Task: estimate the PET-OMat-S (machine-learned potential) result for V2Ti2CN [Pm, monoclinic].
Answer: conventional cell volume (Z = 1) 70.43 Å³

Task: estimate the r2SCAN+rVV10 result for SbSeI (antimony selenoiodide) [Pnma, orthorhombic].
Answer: conventional cell volume (Z = 4) 406.9 Å³ and volume per atom 33.91 Å³

Task: estimate the MACE-MPA-0 (machine-learned potential) result for Hf2ZrTiO2 [C2/m, monoclinic].
Answer: conventional cell volume 358.1 Å³ and number of formula units Z 4

Task: estimate the PBEsol result for InGa2Sb3 [Imm2, orthorhombic].
Answer: conventional cell volume (12 atoms) 365.8 Å³

Task: estimate the r2SCAN+D4 result for S8O (octasulfur monoxide) [Cm, monoclinic].
Answer: conventional cell volume 456.3 Å³, number of formula units Z 2 and volume per atom 25.35 Å³

Q: What does r2SCAN+rVV10 give for BaPbTe2 [I4_1/amd, tetragonal]?
A: The conventional cell volume (Z = 4) is 621.4 Å³.

Task: estimate the optB86b-vdW result for ikunolite (Bi4S3).
Answer: conventional cell volume (hexagonal axes) 592.8 Å³ and number of atoms in the cell 21

Q: What does r2SCAN give for PdPb4 [Ccce]?
A: The conventional cell volume (Z = 4) is 554.7 Å³.

Task: estimate the SCAN+rVV10 result for cubic calcium ruthenium trioxide.
Answer: conventional cell volume (Z = 1) 58.54 Å³

Task: estimate the PBE result for CoAuTl2Al2 [R-3m].
Answer: conventional cell volume (hexagonal axes, Z = 3) 390.0 Å³

Task: estimate the r2SCAN result for Rb2GeTe5 [I4/mcm, tetragonal].
Answer: conventional cell volume (32 atoms) 1190 Å³

Task: estimate the PBE result for GaAl2PAs2 [I-4m2].
Answer: conventional cell volume (Z = 2) 271.9 Å³

Q: What does HSE06 give for Ba2MnS3 [Pnma, orthorhombic] (remark: not the ground state)?
A: The conventional cell volume is 662.5 Å³ and the number of atoms in the cell is 24.

Task: estimate the r2SCAN+rVV10 result for C9H25NOPbSi2 [P-1, triclinic].
Answer: conventional cell volume (78 atoms) 756.6 Å³

Task: estimate the MACE-MPA-0 (machine-learned potential) result for inverse perovskite Sc3AlN.
Answer: conventional cell volume 85.66 Å³, number of formula units Z 1 and volume per atom 17.13 Å³

Task: estimate the r2SCAN+rVV10 result for CoGa2Al6 [Immm, orthorhombic].
Answer: conventional cell volume (18 atoms) 303.3 Å³